DFT results

1. ZrWRh₆ in P4/mmm, No. 123: DFT-r2SCAN field gradient Vzz (Zr) -0.72 ×10²¹ V/m², field gradient's asymmetry (Zr) 0.00, quadrupole coupling size (Zr) 3.05 MHz, highest NQR line (Zr) 0.915 MHz, field gradient Vzz (W) 2.35 ×10²¹ V/m², field gradient's asymmetry (W) 0.00
2. EuYTl₂ in P4/mmm, No. 123: DFT-r2SCAN field gradient Vzz (Tl) 2.23 ×10²¹ V/m², field gradient's asymmetry (Tl) 0.00
3. PrIr₂B₂ in Fddd, No. 70: DFT-r2SCAN field gradient Vzz (B) 1.20 ×10²¹ V/m², field gradient's asymmetry (B) 0.96, quadrupole coupling size (B) 1.18 MHz, highest NQR line (B) 0.675 MHz
4. Gd2Al3Ge4 in Cmce: DFT-r2SCAN field gradient Vzz (Gd) 2.40 ×10²¹ V/m², field gradient's asymmetry (Gd) 0.76, quadrupole coupling size (Gd) 73.6 MHz, highest NQR line (Gd) 40.2 MHz
5. Sr₃Cu₄Ga₂ in C2/m, No. 12: DFT-r2SCAN field gradient Vzz (Ga) 5.29 ×10²¹ V/m², field gradient's asymmetry (Ga) 0.34, quadrupole coupling size (Ga) 21.9 MHz, highest NQR line (Ga) 11.1 MHz
6. Sr₂Fe₂OS₂F₂ in I4/mmm, No. 139: DFT-r2SCAN field gradient Vzz (O) -4.26 ×10²¹ V/m², field gradient's asymmetry (O) 0.13, quadrupole coupling size (O) 2.64 MHz, highest NQR line (O) 0.789 MHz, field gradient Vzz (S) -2.97 ×10²¹ V/m², field gradient's asymmetry (S) 0.00
7. Mn₂PtAl in I4̄m2, No. 119: DFT-r2SCAN field gradient Vzz (Al) 0.56 ×10²¹ V/m², field gradient's asymmetry (Al) 0.43, quadrupole coupling size (Al) 2.00 MHz, highest NQR line (Al) 0.580 MHz
8. Na₂ZnPH in P2₁/m, No. 11: DFT-r2SCAN field gradient Vzz (Zn) 3.97 ×10²¹ V/m², field gradient's asymmetry (Zn) 0.23, quadrupole coupling size (Zn) 11.7 MHz, highest NQR line (Zn) 3.48 MHz, field gradient Vzz (P) -1.94 ×10²¹ V/m², field gradient's asymmetry (P) 0.31
9. YCoP in P63/mmc: DFT-r2SCAN field gradient Vzz (P) 2.82 ×10²¹ V/m², field gradient's asymmetry (P) 0.00
10. FePuF6 in P-1: r2SCAN+U field gradient Vzz (Fe) 5.42 ×10²¹ V/m², field gradient's asymmetry (Fe) 0.55
11. Ni₃Sb in Pm3̄m, No. 221: DFT-r2SCAN field gradient Vzz (Ni) -5.64 ×10²¹ V/m², field gradient's asymmetry (Ni) 0.00, quadrupole coupling size (Ni) 22.1 MHz, highest NQR line (Ni) 11.1 MHz, field gradient Vzz (Sb) 0.00 ×10²¹ V/m²
12. Mg3Ir2Si in Fd-3m: DFT-r2SCAN field gradient Vzz (Mg) -3.01 ×10²¹ V/m², field gradient's asymmetry (Mg) 0.35, quadrupole coupling size (Mg) 14.5 MHz, highest NQR line (Mg) 4.25 MHz, field gradient Vzz (Si) -2.15 ×10²¹ V/m², field gradient's asymmetry (Si) 0.00
13. La₅SbTe₅ in C2/m, No. 12: r2SCAN+rVV10 field gradient Vzz (Sb) 2.16 ×10²¹ V/m², field gradient's asymmetry (Sb) 0.32, quadrupole coupling size (Sb) 28.4 MHz, highest NQR line (Sb) 8.34 MHz
14. CaLa₂Zn₈ in Immm, No. 71: DFT-r2SCAN field gradient Vzz (Ca) -1.22 ×10²¹ V/m², field gradient's asymmetry (Ca) 0.83, quadrupole coupling size (Ca) 1.20 MHz, highest NQR line (Ca) 0.239 MHz, field gradient Vzz (La) -6.15 ×10²¹ V/m², field gradient's asymmetry (La) 0.81
15. C₁₂H₁₁ClFeO in P2₁, No. 4: r2SCAN+rVV10 field gradient Vzz (Fe) 10.6 ×10²¹ V/m², field gradient's asymmetry (Fe) 0.26, field gradient Vzz (O) -17.4 ×10²¹ V/m², field gradient's asymmetry (O) 0.16, quadrupole coupling size (O) 10.8 MHz, highest NQR line (O) 3.21 MHz
16. CsPbScI₆ in P312, No. 149: r2SCAN+rVV10 field gradient Vzz (Cs) -2.42 ×10²¹ V/m², field gradient's asymmetry (Cs) 0.00, quadrupole coupling size (Cs) 0.201 MHz, highest NQR line (Cs) 0.043 MHz, field gradient Vzz (Pb) 1.04 ×10²¹ V/m², field gradient's asymmetry (Pb) 0.00
17. RbFePuSe3 in P21/m: r2SCAN+rVV10 field gradient Vzz (Rb) -2.61 ×10²¹ V/m², field gradient's asymmetry (Rb) 0.24, quadrupole coupling size (Rb) 8.42 MHz, highest NQR line (Rb) 4.25 MHz, field gradient Vzz (Fe) -6.06 ×10²¹ V/m², field gradient's asymmetry (Fe) 0.71
18. AgTaMoO₆ in P3̄1c, No. 163: DFT-r2SCAN field gradient Vzz (Mo) 0.36 ×10²¹ V/m², field gradient's asymmetry (Mo) 0.00, quadrupole coupling size (Mo) 0.193 MHz, highest NQR line (Mo) 0.058 MHz, field gradient Vzz (O) 2.55 ×10²¹ V/m², field gradient's asymmetry (O) 0.30
19. YScPd₄Ga₂ in P6̄m2, No. 187: DFT-r2SCAN field gradient Vzz (Y) -5.15 ×10²¹ V/m², field gradient's asymmetry (Y) 0.00, field gradient Vzz (Sc) -2.17 ×10²¹ V/m², field gradient's asymmetry (Sc) 0.00, quadrupole coupling size (Sc) 11.5 MHz, highest NQR line (Sc) 2.47 MHz
20. C₁₈H₁₈CuN₈O₁₆ in P1̄, No. 2: r2SCAN+rVV10 field gradient Vzz (Cu) -10.2 ×10²¹ V/m², field gradient's asymmetry (Cu) 0.13, quadrupole coupling size (Cu) 54.3 MHz, highest NQR line (Cu) 27.2 MHz
21. La₂Ir₄ZnSn₃ in P4̄m2, No. 115: DFT-r2SCAN field gradient Vzz (La) -3.58 ×10²¹ V/m², field gradient's asymmetry (La) 0.98, quadrupole coupling size (La) 17.8 MHz, highest NQR line (La) 3.43 MHz, field gradient Vzz (Zn) 0.98 ×10²¹ V/m², field gradient's asymmetry (Zn) 0.00
22. Cs₂RbBr₃ in P3̄m1, No. 164: r2SCAN+rVV10 field gradient Vzz (Cs) -1.61 ×10²¹ V/m², field gradient's asymmetry (Cs) 0.00, quadrupole coupling size (Cs) 0.134 MHz, highest NQR line (Cs) 0.029 MHz, field gradient Vzz (Rb) 1.22 ×10²¹ V/m², field gradient's asymmetry (Rb) 0.00
23. FePdGa₂ in P4/mmm, No. 123: DFT-r2SCAN field gradient Vzz (Fe) 3.86 ×10²¹ V/m², field gradient's asymmetry (Fe) 0.00, field gradient Vzz (Ga) 0.78 ×10²¹ V/m², field gradient's asymmetry (Ga) 0.00, quadrupole coupling size (Ga) 3.23 MHz, highest NQR line (Ga) 1.62 MHz
24. Zr₂Co₃Ga₅ in Ibam, No. 72: DFT-r2SCAN field gradient Vzz (Zr) 8.66 ×10²¹ V/m², field gradient's asymmetry (Zr) 0.10, quadrupole coupling size (Zr) 36.9 MHz, highest NQR line (Zr) 11.0 MHz
25. ScNi₄Bi in F4̄3m, No. 216: DFT-r2SCAN field gradient Vzz (Sc) 0.00 ×10²¹ V/m², field gradient Vzz (Ni) -5.56 ×10²¹ V/m², field gradient's asymmetry (Ni) 0.00, quadrupole coupling size (Ni) 21.8 MHz, highest NQR line (Ni) 10.9 MHz, field gradient Vzz (Bi) 0.00 ×10²¹ V/m²
26. Y₆SeO₁₂ in R3̄, No. 148: DFT-r2SCAN field gradient Vzz (Y) -14.6 ×10²¹ V/m², field gradient's asymmetry (Y) 0.36, field gradient Vzz (Se) 0.065 ×10²¹ V/m², field gradient's asymmetry (Se) 0.00
27. TiFe3C in Pm-3m: DFT-r2SCAN field gradient Vzz (Ti) 0.68 ×10²¹ V/m², field gradient's asymmetry (Ti) 0.00, quadrupole coupling size (Ti) 4.05 MHz, highest NQR line (Ti) 0.868 MHz, field gradient Vzz (Fe) -5.64 ×10²¹ V/m², field gradient's asymmetry (Fe) 0.34
28. V₅Mo₄Cr₂ in P1̄, No. 2: DFT-r2SCAN field gradient Vzz (Cr) 0.68 ×10²¹ V/m², field gradient's asymmetry (Cr) 0.27, quadrupole coupling size (Cr) 2.48 MHz, highest NQR line (Cr) 1.25 MHz
29. AuSn₂Bi in R3m, No. 160: r2SCAN+rVV10 field gradient Vzz (Bi) 30.6 ×10²¹ V/m², field gradient's asymmetry (Bi) 0.00, quadrupole coupling size (Bi) 312 MHz, highest NQR line (Bi) 52.1 MHz
30. MgZn₂BeO₄ in I4̄2m, No. 121: DFT-r2SCAN field gradient Vzz (Mg) 2.00 ×10²¹ V/m², field gradient's asymmetry (Mg) 0.00, quadrupole coupling size (Mg) 9.63 MHz, highest NQR line (Mg) 2.89 MHz, field gradient Vzz (Zn) -1.85 ×10²¹ V/m², field gradient's asymmetry (Zn) 0.00
31. BaAm(PO₄)₂ in C2/c, No. 15: DFT-r2SCAN field gradient Vzz (Ba) -8.63 ×10²¹ V/m², field gradient's asymmetry (Ba) 0.53, quadrupole coupling size (Ba) 49.3 MHz, highest NQR line (Ba) 25.8 MHz, field gradient Vzz (P) -0.85 ×10²¹ V/m², field gradient's asymmetry (P) 0.49
32. Sc2RhPuO8 in Cmmm: r2SCAN+U field gradient Vzz (Sc) -2.11 ×10²¹ V/m², field gradient's asymmetry (Sc) 0.71, quadrupole coupling size (Sc) 11.2 MHz, highest NQR line (Sc) 2.28 MHz, field gradient Vzz (Rh) 14.1 ×10²¹ V/m², field gradient's asymmetry (Rh) 0.28